First-principles data

[DFT-PBEsol] GaInPAs (space group P3m1): unit-cell volume (4 atoms) = 96.07 Å³
[DFT-PBEsol] Ca4Zn2SbAsBi2 (space group Cm): unit-cell volume = 532.4 Å³, number of formula units Z = 2, volume per atom = 26.62 Å³
[HSE06+D3(BJ)] Ta4Se3S5 (space group Cm): unit-cell volume (24 atoms) = 458.5 Å³, volume per atom = 19.11 Å³
[DFT-r2SCAN] Ni4Co5V3 (space group C2/m): unit-cell volume (Z = 2) = 262.8 Å³
[DFT-PBEsol] VScLa2 (space group Pmm2) (remark: doubtful): unit-cell volume = 105.4 Å³, number of formula units Z = 1
[optB88-vdW] 2H-TaS2: unit-cell volume (Z = 2) = 118.1 Å³
[DFT-r2SCAN] NdHf3S6 (space group I41/amd): unit-cell volume (Z = 8) = 1793 Å³
[optPBE-vdW] BiScNa2Se2S2 (space group P2/m): unit-cell volume (8 atoms) = 192.4 Å³, volume per atom = 24.05 Å³
[Stillinger-Weber (force field)] Hg5S2Se2Te (space group Imm2): unit-cell volume = 556.9 Å³, number of formula units Z = 2
[r2SCAN+rVV10] MnPSe3 (space group R-3): unit-cell volume (hexagonal axes, 30 atoms) = 701.7 Å³
[DFT-r2SCAN] NiNa2S2 (space group Ibam) (remark: not the ground state; doubtful): unit-cell volume (20 atoms) = 392.2 Å³
[PET-MAD-S 1.6 (machine-learned potential)] CuNiRu (space group Imm2): unit-cell volume (Z = 2) = 71.33 Å³